| formula | symmetry | functional | result |
|---|---|---|---|
| CoCr2Se4 | Fd-3m, No. 227 | r2SCAN meta-GGA | field gradient's asymmetry (Se) 0.00 |
| Au2PrSi2 | I4/mmm, No. 139 | r2SCAN meta-GGA | field gradient's asymmetry (Si) 0.00 |